In4NAs2Bi (P3m1, trigonal) by r2SCAN => lowest zone-centre optic mode frequency (negative when imaginary) 20.18 cm^-1
Ba2MnO4 (Pna2_1, orthorhombic) by r²SCAN+U => volume per atom 17 Å^3/atom
Ni2TaAl (Fm-3m), (211) surface, no spin by r2SCAN => surface energy σ 2.5 J/m²
TaNbCSe2 (P3m1, trigonal) by r²SCAN+rVV10 => spectral position of the reflectivity minimum 510 nm, R at the reflectance dip 33 %